At the r2SCAN level, Ni$_6$O$_7$ (R$\bar{3}$) shows a mean surface energy of the equilibrium shape of 1.05 J/m², a flatness of the equilibrium shape of 1.03, an elongation of the equilibrium shape of 1 and a formation energy of a 5 nm particle of -1.001 eV per atom. According to r2SCAN, Ir$_3$Fe$_{13}$ (Pm$\bar{3}$m) has a mean surface energy of the equilibrium shape of 2.617 J/m², a flatness of the equilibrium shape of 1, an elongation of the equilibrium shape of 1, a sphericity of the equilibrium shape of 0.98 and a formation energy of a 5 nm particle of 0.119 eV per atom. According to PBEsol, Ti$_8$C$_5$ (R$\bar{3}$m) has a mean surface energy of the equilibrium shape of 2.28 J/m², a share of the equilibrium shape on its main form of face of 87 %, a flatness of the equilibrium shape of 1.1, an elongation of the equilibrium shape of 1, a sphericity of the equilibrium shape of 0.85 and a formation energy of a 5 nm particle of -0.557 eV per atom.